Simulation summary

copper cobalt oxide (Cu₆CoO₈) (#225)
functional: r²SCAN
unit cell volume (Z = 4): 726.0 Å³

BaRu₂Ga₅ intermetallic (#71)
functional: MACE-MPA-0 (machine-learned potential)
unit cell volume (16 atoms): 332.0 Å³

TaMoIr₂Co₄ intermetallic (#65)
functional: SevenNet-l3i5 (machine-learned potential)
unit cell volume (Z = 2): 208.0 Å³

Sc₄Ni₂CuGa intermetallic (#166)
functional: r²SCAN
conventional cell volume (hexagonal axes): 400.8 Å³
number of formula units Z: 3

GdBiNb2O8 (C2)
functional: r²SCAN
volume of the unit cell: 310.8 Å³
number of atoms in the cell: 24
volume per atom: 12.95 Å³

SnBa₂GeTe₅ (#36)
functional: r2SCAN+rVV10
volume of the conventional unit cell (36 atoms): 1283 Å³
volume per atom: 35.64 Å³

MnNb4N5 (Cm)
functional: r²SCAN
cell volume V (Z = 2): 212.2 Å³

PtIn intermetallic (#166)
functional: DFT-LDA
unit cell volume (hexagonal axes): 101.6 Å³
number of atoms in the cell: 6

ZrAuGa₂ intermetallic (#123)
functional: HSE
unit cell volume (Z = 1): 70.04 Å³

half-Heusler FeVSb
functional: GGA-PBEsol
unit cell volume: 187.4 Å³
number of atoms in the cell: 12

α-NaSbS₂
functional: rVV10
cell volume V (Z = 4): 387.8 Å³

palladium iridium germanide (PdIrGe) (#186)
functional: MS1
volume of the unit cell: 89.35 Å³
number of atoms in the cell: 6

CaGa intermetallic (#63)
functional: GGA-PBE
cell volume (8 atoms): 209.7 Å³

Ti₂FeS₂Se₂ (#12)
functional: PET-OMat-S (machine-learned potential)
volume of the conventional unit cell (14 atoms): 241.9 Å³
volume per atom: 17.28 Å³

PtRb₂C₆N₆ (#162)
functional: r²SCAN
conventional cell volume (15 atoms): 350.0 Å³

gallium scandium aluminum oxide (Ga₂ScAlO₆) (#12)
functional: r²SCAN
volume of the unit cell: 202.6 Å³
number of formula units Z: 2
volume per atom: 10.13 Å³

Ni₂Ga₂Pb intermetallic (#164)
functional: PET-OMat-S (machine-learned potential)
volume of the unit cell (5 atoms): 83.54 Å³

Fe₅Co₂Pd₂Mn intermetallic (#38)
functional: GGA-PBEsol
unit-cell volume: 237.6 Å³
number of atoms in the cell: 20
volume per atom: 11.88 Å³

SiS₂ (#14)
functional: r2SCAN+rVV10
volume of the unit cell (Z = 4): 274.6 Å³

TiV2WN4 (Pmm2)
functional: GGA-PBE
volume of the conventional unit cell: 74.79 Å³
number of formula units Z: 1
volume per atom: 9.349 Å³

Mg3BN3 (P4/mmm)
functional: MACE-MPA-0 (machine-learned potential)
unit-cell volume: 76.31 Å³
number of atoms in the cell: 7
volume per atom: 10.90 Å³

MoSeTe (#186)
functional: rev-vdW-DF2
unit cell volume (6 atoms): 136.6 Å³
volume per atom: 22.76 Å³

L11 PdPt
functional: EAM (force field)
unit cell volume (hexagonal axes, 6 atoms): 88.36 Å³

SrCuSn intermetallic (#194)
functional: r²SCAN
volume of the conventional unit cell (Z = 2): 163.5 Å³
volume per atom: 27.25 Å³

Ge7Si (P3m1)
functional: GFN1-xTB (tight binding)
cell volume: 192.1 Å³
number of atoms in the cell: 8

MgS₂O₇ (#2)
functional: HSE
unit cell volume: 275.2 Å³
number of formula units Z: 2
volume per atom: 13.76 Å³

rock-salt TiN (Fm-3m)
functional: optB88-vdW
unit cell volume: 76.51 Å³
number of formula units Z: 4
volume per atom: 9.564 Å³

PmHO (#166)
functional: vdW-DF3-opt2
unit-cell volume (hexagonal axes, Z = 6): 253.1 Å³
volume per atom: 14.06 Å³

TaRuNi4 (F-43m)
functional: r²SCAN
volume of the unit cell (24 atoms): 287.0 Å³

NbPt₂ intermetallic (#71)
functional: r²SCAN
cell volume (Z = 2): 94.95 Å³

Hg₂Pb₂S₃Se (#166)
functional: r²SCAN
unit cell volume (hexagonal axes, 24 atoms): 581.7 Å³
volume per atom: 24.24 Å³

In₂Na₂SiS₆ (#9)
functional: r²SCAN
conventional cell volume (44 atoms): 1107 Å³